Simulation summary

formula & space group & theory & result \\
\hline
half-Heusler SnPtTi & - & r2SCAN & bandgap pressure coefficient α$_{P}$ 6.7 meV/GPa; calculated change in band gap per unit volumetric strain -1.01 eV; calculated logarithmic volume derivative of the minimum direct bandgap -2.32 eV; bulk modulus (K) 151 GPa \\
α-P4S4 & C2/c & r2SCAN+rVV10 & bandgap pressure coefficient α$_{P}$ -226 meV/GPa; calculated change in band gap per unit volumetric strain 2.86 eV; calculated logarithmic volume derivative of the minimum direct bandgap 2.55 eV; bulk modulus (K) 12.7 GPa \\
C$_{12}$H$_{8}$CoN$_{8}$ & P$\bar{1}$ & r2SCAN+rVV10 & bandgap pressure coefficient α$_{P}$ -34.1 meV/GPa; calculated change in band gap per unit volumetric strain 0.53 eV; calculated logarithmic volume derivative of the minimum direct bandgap 0.56 eV; d ln M/d ln V -0.01; bulk modulus (K) 15.5 GPa \\